Calculated properties

formula & symmetry & method & volume-normalised absorption cross-section of a small spherical particle in water over 400–700 nm [μm²/μm³] & volume-normalised absorption cross-section of a small spherical particle in water over 700–1350 nm [μm²/μm³] \\
\hline
CrB-type GeY & Cmcm & r2SCAN & 12 & 7.7 \\
BaGaIrNi & R3m & r2SCAN & 20 & 4.5 \\
In$_{4}$NiRuSr$_{2}$ & Amm2 & r2SCAN & 22 & 6.2 \\
MoNb$_{14}$Zn & P4/mmm & r2SCAN & 13 & 3.0 \\
CaPdGa6 & P4/mmm & r2SCAN & 13 & 5.2 \\
FeNi$_{2}$Pt & P4/mmm & r2SCAN & 10 & 3.4 \\
Ti3AuC & P21/m & r2SCAN & 15 & 5.5 \\
AuNbPtTa & P4mm & r2SCAN & 10 & 4.6 \\
B$_{2}$Hf$_{2}$MgRu$_{5}$ & P4/mbm & r2SCAN & 12 & 6.7 \\
Ba$_{2}$GaSn$_{3}$Zn$_{4}$ & P-4m2 & r2SCAN & 12 & 6.7 \\
Ag$_{2}$Mg$_{3}$Zn & P4/mmm & r2SCAN & 8.0 & 2.6 \\
Nb$_{2}$NiRh & P4/mmm & r2SCAN & 12 & 3.6 \\
In$_{2}$Pt$_{5}$Rh & Pbam & r2SCAN & 13 & 4.6 \\
AsSeTe$_{2}$Y$_{4}$ & P2/m & r²SCAN+rVV10 & 19 & 15 \\
Y$_3$Mg$_3$PdCuAu & #174 & r2SCAN & 24 & 5.6 \\
Nb$_{2}$Si$_{5}$W$_{4}$ & Ibam & r2SCAN & 12 & 5.5 \\
BaIn$_{4}$Pd$_{2}$Y & Amm2 & r2SCAN & 15 & 5.9 \\
BaIn$_{2}$Mg$_{4}$ & R-3m & r2SCAN & 13 & 4.0 \\
NbNi4Al3 & R-3m & r2SCAN & 14 & 5.5 \\
Y6Ru2Al & Immm & r2SCAN & 15 & 4.6 \\
Au$_{3}$Ba$_{2}$In & Fmmm & r2SCAN & 36 & 8.9 \\
Ag3Au4Ga2 & C2/m & r2SCAN & 22 & 2.0 \\
AuHf$_{4}$N$_{2}$P & P-6m2 & r2SCAN & 19 & 4.3 \\
Ag$_{4}$Al$_{3}$GaSr$_{2}$ & P-4m2 & r2SCAN & 31 & 3.7 \\